Computed values

We ran r²SCAN on CsSr₂TaO₅ in No. 71 and found that its energy above hull is 7 meV/atom, its cohesive energy is 5.92 eV/atom, its density is 6.37 g/cm³ and its formation energy with spin-orbit coupling is -2.977 eV/atom.